BaRh2SnP [No. 107] was studied in r2SCAN, where its cell volume per atom equals 22.7 A^3/atom.
Within r2SCAN, AgAlTeSe [No. 24] is found to have a crystallographic density Dx of 5.14 g/cm3, a formation energy ΔEcp relative to the most competing phases of 16 meV atom⁻¹ and an E_coh per atom of 3.39 eV atom⁻¹.
PdSe2O7 [No. 87] was studied in vdW-DF-cx, where its net magnetic moment μ equals 0.00 μ_B/atom.
Within derived from HSE06, and from the study of self-trapping (r2SCAN, with the carrier's self-interaction removed), with any spin-orbit correction, Li23CuHf12O36 [No. 5] is found to have a calculated separation of the self-trapped hole level from the CBM (any SOC correction included in the gap) of 1.76 eV.
Sc2BeC2(110) surface [No. 139] was studied in r2SCAN+rVV10, where its work function equals 4.05 eV.
CuTa3Nb2Ru6 [No. 99] was studied in PBEsol, where its density of states within about 0.4 eV of the Fermi energy equals 0.760 states/eV per atom, its Voigt–Reuss–Hill shear modulus equals 70.92 GPa, its polycrystalline Young's modulus (Hill) equals 194.2 GPa, its second-order elastic constant C11 equals 333.9 GPa, its second-order elastic constant C12 equals 215.5 GPa and its second-order elastic constant C13 equals 215.5 GPa.
MgAl2Se2S2 [No. 81] (2/2 SL) was studied in TPSS, where its cell volume per atom equals 24.1 A^3/atom.
Within r2SCAN, Ca2Mg2GeSi [P4mm] (at 300 K) is found to have a frequency below which phonons contribute 50% of κL of 75 cm⁻¹ and a frequency below which phonons contribute 90% of κL of 175 cm⁻¹.